{"formula": "Ni2Si", "case": "(100) film, about 8 Å thick, with Pt for the outermost Ni", "xc": "PBEsol+DMFT", "electronic heat capacity coefficient γ [mJ/(mol K²)]": 2.232}